{"formula": "YFe3RhAs12", "sg": "P2_1/m", "xc": "r2SCAN", "magnetization M [Bohr magnetons per atom]": 0.0}
{"formula": "C10H14CoN8O2", "sg": "C2/m", "xc": "r2SCAN+rVV10", "magnetization M [Bohr magnetons per atom]": 0.0}
{"formula": "iron(II) tungstate", "sg": "P-1", "xc": "r2SCAN", "magnetization M [Bohr magnetons per atom]": 0.7}
{"formula": "Ba4Pt", "sg": "Cmce", "xc": "r2SCAN+rVV10", "magnetization M [Bohr magnetons per atom]": 0.1}